First-principles data

DFT-r2SCAN run on Mg2TaCo5B2 in P4/mbm, #127 finished: total magnetic moment per formula unit = 0.00 μB
r²SCAN+rVV10 run on ThNi3Al2 in Cmmm, #65 finished: total spin moment = 0.00 μB per formula unit
PBE+U run on Rb3FeNi2F9 in P63/mmc, #194 finished: net magnetic moment = 0.00 μB per formula unit
DFT (LDA) run on Mn2PCl in P3m1, #156 finished: net magnetic moment per formula unit = 0.17 μB
DFT-r2SCAN run on Ta3V2Ir5Ge5 in I-4m2 finished: net magnetic moment = 0.00 μB/formula unit
DFT-r2SCAN run on MoNi12Zn3 in P4/mmm finished: total magnetic moment = 0.00 μB/formula unit
r²SCAN+U+rVV10 run on MnBr2 in Fd-3m, #227 finished: total magnetic moment per formula unit = 0.00 μB
AM05+SOC run on Zr2VMo in Fm-3m, #225 (remark: not the ground state) finished: total spin moment = 2.94 μB per formula unit
r²SCAN+rVV10 run on LiRaBi in P63/mmc finished: total spin moment = 0.00 μB per formula unit
HSEsol run on CuSc2PbO6 in P-6m2, #187 (remark: another spin order may be lower) finished: total magnetic moment = 0.61 μB/formula unit
r²SCAN+rVV10 run on NiGa2Sb3 in Imm2, #44 finished: net magnetic moment = 0.00 μB per formula unit
DFT-r2SCAN run on Al3NbO6 in Cmcm, #63 finished: net magnetic moment = 0.00 μB per formula unit
DFT-PBE run on OsGe2 in Fm-3m, #225 finished: total magnetic moment per formula unit = 0.00 μB
DFT-HSE06 run on KNd2CuS4 in Cmcm, #63 (remark: 4f moments left out) finished: total magnetic moment = 0.00 μB per formula unit
r²SCAN+rVV10 run on LaCu3O2(CO3) in P-1, #2 finished: net magnetic moment = 0.00 μB/formula unit
HSE06+D3 run on MgI2 in I-42d, #122 finished: magnetic moment per formula unit = 0.00 μB